r2SCAN meta-GGA predicts that trigonal LaHfTaO6 (P-31c, No. 163) has a largest ω_LO among the polar modes of 687 cm⁻¹. r2SCAN and r2SCAN+rVV10 gives orthorhombic CsH (Cmcm, No. 63) a largest ω_LO among the polar modes of 748 cm⁻¹.